Nb6PdAu (No. 200) by r²SCAN => volume-normalised absorption cross-section of a small spherical particle in water over 400–700 nm 10 μm²/μm³, volume-normalised absorption cross-section of a small spherical particle in water over 700–1350 nm 3.0 μm²/μm³
MgSnN2 (No. 122), small hole polaron by r²SCAN (remark: no self-trapped carrier was found) => self-trapping energy 0.00 eV
RbBiO3 (R-3) by r2SCAN shifted to the HSE06 gap => refractive index perpendicular to the c axis at 589 nm 2.09, refractive index at 589 nm for light polarized along c 2.00
Fe2RuGe (No. 47) by r²SCAN => magnetic moment per atom 0.00 μB/atom
Hf2GeAs3 (P-4m2) by r²SCAN (remark: doubtful) => ρ(300 K) 35.8 μΩ cm
TlCuHfTe2Se (No. 63) by r2SCAN+rVV10 => first-neighbor distance r(Cu–Se) 2.44 Å, first-neighbor distance r(Cu–Te) 2.57 Å, first-neighbor distance r(Hf–Se) 2.73 Å, first-neighbor distance r(Tl–Se) 3.32 Å
Rb3Ca2PaS6 (No. 12) by r2SCAN+rVV10 => energy above the hull (EAH) 0.0 meV atom⁻¹, crystal binding energy relative to isolated atoms 4.69 eV atom⁻¹, mass density 3.81 g cm⁻³, ΔE_f with SOC -2.007 eV atom⁻¹
Fe3Rh12Al (No. 123) by r²SCAN => average Fe Bader charge 0.79 e, average Rh Bader charge -0.37 e, average Al Bader charge 2.05 e